Calculated properties

According to r²SCAN, Mo2Nb3Ru5 (P4/mmm, #123) has a unit cell volume (10 atoms) of 153.6 Å³.

According to r²SCAN, In23Sc8Zn (P4/mmm, #123) has a cell volume V of 713.6 Å³ and a number of formula units Z of 1.

At the r²SCAN level, Ga16MoO48Si15 (P312, #149) shows a unit cell volume of 928.0 Å³, a number of atoms in the cell of 80 and a volume per atom of 11.60 Å³.

At the r²SCAN level, O5TeZn2 (C2/c, #15) shows a unit cell volume (32 atoms) of 357.4 Å³.